First-principles data

Hf3MgN4 (Cmmm) / r2SCAN / volume of the conventional unit cell (16 atoms): 181.1 Å³ / volume per atom: 11.32 Å³
CdMg3SSeTe2 (Cm) / LDA / volume of the conventional unit cell: 457.6 Å³ / number of formula units Z: 2
Sn2In2Ag3 (C2/m) / PET-MAD-S 1.6 (machine-learned potential) / volume of the conventional unit cell (Z = 2): 323.2 Å³ / volume per atom: 23.09 Å³
Al2In2SrBaTe8 (P422) / HSE06 / volume of the conventional unit cell: 513.4 Å³ / number of formula units Z: 1
Ba2PrMn3O9 (P-3c1) / PBE+U / volume of the conventional unit cell: 372.3 Å³ / number of atoms in the cell: 30 / volume per atom: 12.41 Å³
PtO5P (C2/c) / r2SCAN / volume of the conventional unit cell (Z = 4): 320.6 Å³
Ca2Rb3SbO6 (C2/m) / r2SCAN / volume of the conventional unit cell (Z = 2): 389.0 Å³
PdRuFe2 (Fm-3m) / r2SCAN / volume of the conventional unit cell: 215.2 Å³ / number of atoms in the cell: 16
In3NiAg (P3m1) / r2SCAN / volume of the conventional unit cell: 99.19 Å³ / number of atoms in the cell: 5
Ti2CrNaO6 (Cm) / r2SCAN+U / volume of the conventional unit cell (20 atoms): 257.2 Å³ / volume per atom: 12.86 Å³
NiFeScGe2 (I-4m2) / PBEsol / volume of the conventional unit cell: 145.2 Å³ / number of formula units Z: 2
MoW6Al (C2/m) / HSE06 / volume of the conventional unit cell: 249.6 Å³ / number of atoms in the cell: 16